Q: What does r2SCAN shifted to the HSE06 gap give for YPdF$_6$ [No. 2]?
A: The refractive index at long wavelengths is 1.62, the electronic permittivity is 2.62, the refractive index at 589 nm is 1.65, the birefringence at long wavelengths is 0.052, the birefringence at 589 nm is 0.056 and the Abbe number is 21.

Task: estimate the r²SCAN result for neodymium stannate (Nd$_2$Sn$_2$O$_7$) [No. 227].
Answer: mean on site force constant (Nd) 202 N/m, mean on site force constant (Sn) 415 N/m and mean on site force constant (O) 196 N/m

Task: estimate the r²SCAN result for Y$_2$Pd$_3$AuSi$_4$ [No. 115].
Answer: mean Bader basin volume (Y) 15.4 Å³, mean Bader basin volume (Pd) 20.6 Å³, mean Bader basin volume (Au) 22.2 Å³ and mean Bader basin volume (Si) 14.8 Å³

Q: What does r²SCAN give for Sc$_4$SnGeN [No. 63]?
A: The formation energy is -1.17 eV/atom.

Task: estimate the r2SCAN+rVV10 result for C$_{16}$H$_{20}$CuMo$_6$N$_6$O$_{22}$ [No. 2].
Answer: elastic constant (C24) -19.5 GPa, elastic constant (C25) 9.9 GPa, elastic constant (C26) -12.9 GPa, elastic constant (C34) -17.3 GPa, elastic constant (C35) 3.3 GPa and elastic constant (C36) -10.7 GPa

Q: What does r2SCAN+rVV10 give for monoclinic HfSe$_3$(001) covered by cubic GaAs(100)?
A: The work of separation is 0.331 J/m², the shortest distance across is 2.54 Å and the interface dipole is -0.529 eV.

Q: What does r²SCAN give for CrPdPt$_6$ [No. 123]?
A: The largest spin moment within a sphere is 3.00 μB.

Task: estimate the HSE06 result for KLi$_4$Zn$_3$F$_{12}$ [No. 204].
Answer: calculated gap of one spin 7.80 eV

Q: What does r²SCAN give for Na$_2$Si$_2$S$_5$ [No. 63]?
A: The bulk over shear modulus is 3.36, the longitudinal sound speed is 3.77 km/s, the transverse sound speed is 1.74 km/s, the mean sound speed is 1.96 km/s, the Debye temperature is 204 K and the minimum lattice thermal conductivity is 0.49 W/(m K).

Task: estimate the r²SCAN result for Mo$_4$Si$_2$CN [No. 164].
Answer: density 7.690 g/cm³, mean distance to the nearest neighbour 2.250 Å, lattice constant a 3.040 Å, lattice constant c 12.57 Å and mean distance from the Mo site to its 3 nearest neighbours 2.138 Å

Q: What does r²SCAN give for CaScRh2 [P4/mmm]?
A: The shear modulus is 42.1 GPa, the Young's modulus is 111 GPa, the Poisson ratio is 0.32, the density is 6.69 g/cm³, the hydrostatic bulk modulus is 102 GPa and the universal anisotropy index is 0.06.

Task: estimate the r²SCAN result for MgAgNiAl [No. 216].
Answer: calculated band gap 0.00 eV

Task: estimate the r2SCAN + spin-orbit coupling result for holes in the valence band of ordered CaTe$_{0.8}$S$_{0.2}$ [No. 71].
Answer: Seebeck coefficient at 600 K (doping 1e+18 per cm³) 496 μV/K, Seebeck coefficient at 600 K (doping 1e+19 per cm³) 303 μV/K, Seebeck coefficient at 600 K (doping 1e+20 per cm³) 143 μV/K and Seebeck coefficient at 600 K (doping 1e+21 per cm³) 47 μV/K

Task: estimate the PBEsol result for W3Cr [Fm-3m].
Answer: density of states within about 0.2 eV of the Fermi level 0.530 states/eV per atom, mean Fermi velocity 4.277 10⁵ m/s, shear modulus (Hill average) 144.6 GPa, Young's modulus (Hill average) 375.0 GPa, elastic constant C11 528.8 GPa and elastic constant C12 197.4 GPa

Q: What does r2SCAN+U give for BiMn$_3$(BO$_3$)$_4$ [No. 5]?
A: The mean phonon frequency (Bi) is 96 cm-1, the mean phonon frequency (Mn) is 278 cm-1, the mean phonon frequency (B) is 879 cm-1 and the mean phonon frequency (O) is 496 cm-1.

Task: estimate the HSE06 result for $\mathrm{S_{Ga}}$ in Y$_3$GaS$_6$ [No. 36] (remark: further charges may be stable).
Answer: transition level above valence band (-1/-3) 2.01 eV and transition level below conduction band (-1/-3) 1.08 eV

Task: estimate the r²SCAN result for CrRu$_5$ [No. 8].
Answer: electrons per atom (filled shells, Cr 3d) 4.9, band centre from the Fermi level (filled shells, Cr 3d) -2.14 eV, electrons per atom (filled shells, Ru 4d) 7.2 and band centre from the Fermi level (filled shells, Ru 4d) -3.13 eV

Task: estimate the PBEsol result for a neutral As vacancy (site 2 of 2) in In5N2As2Sb [Cm] (30-atom cell, from the pure elements).
Answer: formation energy 0.77 eV

Task: estimate the r²SCAN result for Nb12Zn3Sn [Pmmm].
Answer: calculated band gap 0.00 eV

Task: estimate the r²SCAN result for Ag$_2$GeS$_3$ [No. 9].
Answer: electrons per atom (filled shells, Ag 4d) 9.8, band centre from the valence band top (filled shells, Ag 4d) -3.13 eV, electrons per atom (filled shells, Ge 4s) 1.2, band centre from the valence band top (filled shells, Ge 4s) -10.55 eV, electrons per atom (filled shells, Ge 4p) 2.2 and electrons per atom (filled shells, S 3p) 4.7

Task: estimate the r²SCAN result for ScCu$_2$Sn$_2$ [No. 139].
Answer: permittivity at 633 nm (ε1) -3.2 and permittivity at 633 nm (ε2) 20

Q: What does PBE0 give for a $\mathrm{Va_{Al}}$-$\mathrm{Mg_{Al}}$ pair in wurtzite aluminum nitride (remark: Mg_Al–v_Al can rearrange into a lower defect)?
A: The transition level above valence band (0/-1) is 1.91 eV, the transition level above valence band (-1/-2) is 2.68 eV and the transition level above valence band (-2/-3) is 3.29 eV.

Q: What does r²SCAN give for Nd$_2$W$_2$O$_7$(TeO$_3$)$_2$ [No. 2]?
A: The bulk over shear modulus is 1.58, the longitudinal sound speed is 4.36 km/s, the transverse sound speed is 2.56 km/s, the mean sound speed is 2.83 km/s, the Debye temperature is 350 K and the minimum lattice thermal conductivity is 0.91 W/(m K).

Q: What does r2SCAN+U give for NbMoO$_4$ [No. 65]?
A: The volume is 12.0 Å³/atom.

Q: What does r²SCAN give for Eu$_2$H$_3$I [No. 164]?
A: The mean Bader basin volume (Eu) is 20.0 Å³, the mean Bader basin volume (H) is 10.0 Å³ and the mean Bader basin volume (I) is 41.1 Å³.

Task: estimate the HSE06 result for ZnInPS [No. 160].
Answer: complexity factor of the electrons in HSE06 0.9, electron mass in HSE06, in the lightest direction 0.16 mₑ, electron mass in HSE06, in the heaviest direction 0.17 mₑ, least vertical distance from the electrons' band to the next, near its edge, in HSE06 1.19 eV, assured complexity factor of the electrons in HSE06 0.9 and assured density-of-states mass of the electrons in HSE06 0.16 mₑ

Task: estimate the r2SCAN+U result for Ac$_2$CoPuO$_8$ [No. 2].
Answer: magnetisation 0.19 T

Task: estimate the r2SCAN+rVV10 result for Cs$_3$Pa$_2$UAs$_6$ [No. 12].
Answer: electron mass (along b) 11 m_e and electron mass (along a) 11 m_e

Q: What does PBEsol give for Pb$_4$SnS$_4$Se [No. 166] (-1% biaxial strain in the (0001) plane)?
A: The energy relative to the unstrained cell is 1.313 meV/atom and the mean in-plane stress, positive in tension is -0.821 GPa.

Task: estimate the r²SCAN result for a (001)-oriented surface of Sc$_2$NbCrC$_3$ [No. 12].
Answer: surface energy 1.67 J/m2

Task: estimate the r²SCAN result for Zr$_2$Ni$_2$Ga [No. 71].
Answer: resistivity times mean free path along worst axis 17.3 ×10⁻¹⁶ Ω m²

Task: estimate the r²SCAN result for Zr$_3$Rh$_2$IrAl$_3$ [No. 189].
Answer: formation energy -0.94 eV/atom